Computed values

compound, space group, case, functional, result
1L-SrFI/1L-CdI₂, -, -, r²SCAN+rVV10 with HSE06 band edges, CBO (SrFI relative to CdI₂) 1.76 eV
melilite-type La₂Be₂GeO₇, -, at 300 kelvin, r2SCAN meta-GGA, phonon frequency below which 50% of the heat is carried for a grain size of 100 nm 72 1/cm; phonon frequency below which 90% of the heat is carried for a grain size of 100 nm 225 1/cm
tetragonal NiIn₂Te₄, "I4̄, tetragonal", -, DFT (PBEsol), N(E) within ~0.4 eV of EF 0.669 states/eV per atom
rhombohedral MgAs₂Se₄, "R3̄m, rhombohedral", -, r²SCAN+rVV10, effective hole mass parallel to the ab plane 1.1 m_0; hole effective mass along the c axis 3.1 m_0